compound	symmetry	theory	calculated onset above band gap [eV]	onset of direct absorption at 10 per μm [eV]	efficiency of an ideal solar cell 0.5 μm thick by direct absorption [%]
FeON	I4/mmm	r²SCAN shifted to the HSE06 gap	0.29	1.87	22.4